DFT results

C₂InTi₃ MAX phase by r²SCAN -> cell volume 160.7 Å³, number of formula units Z 2
B₂Ba₃S₆ (R3̄c, No. 167) by r2SCAN+rVV10 -> cell volume (hexagonal axes) 1726 Å³, number of atoms in the cell 66